DFT results

crystal  space group  method  result
FePtNi2  Pmm2  EAM (force field)  conventional cell volume (Z = 2) 93.51 Å³
Cd4ZnSeTe4  R3m  WC  conventional cell volume (hexagonal axes) 941.1 Å³; number of atoms in the cell 30
CaAl2Ge2  P-3m1  PBE  conventional cell volume (5 atoms) 109.6 Å³; volume per atom 21.92 Å³
InGaBSb3  Imm2  PBEsol  conventional cell volume 317.2 Å³; number of atoms in the cell 12; volume per atom 26.43 Å³
BaSrZrTiO6  P42/m  PBEsol  conventional cell volume (20 atoms) 264.5 Å³
V8W  I4/mmm  PBEsol  conventional cell volume (Z = 2) 238.5 Å³
W5Mo  Cmmm  PBEsol  conventional cell volume 187.9 Å³; number of atoms in the cell 12; volume per atom 15.66 Å³
Ta4NbMo2  Cmmm  PET-MAD-S 1.6 (machine-learned potential)  conventional cell volume 246.7 Å³; number of formula units Z 2
NiSe  F-43m  PBEsol  conventional cell volume (Z = 4) 144.7 Å³
B3Al2As4Sb  R3m  PBEsol  conventional cell volume (hexagonal axes) 540.1 Å³; number of formula units Z 3
zinc blende CdS  -  WC  conventional cell volume 198.0 Å³; number of formula units Z 4
Cd3Hg2S3Te2  I-4m2  vdW-DF3-opt1  conventional cell volume 579.6 Å³; number of formula units Z 2; volume per atom 28.98 Å³
TiTaRu2  P4/mmm  PET-OMat-S (machine-learned potential)  conventional cell volume (4 atoms) 61.06 Å³; volume per atom 15.26 Å³
IrCoSi2  P21  SevenNet-0 (machine-learned potential)  conventional cell volume (Z = 2) 99.30 Å³
Mn4Fe11Ga5  I4/m  r2SCAN  conventional cell volume (40 atoms) 516.8 Å³
Cr4Mo  R-3m  PBEsol  conventional cell volume (hexagonal axes, Z = 3) 180.7 Å³; volume per atom 12.05 Å³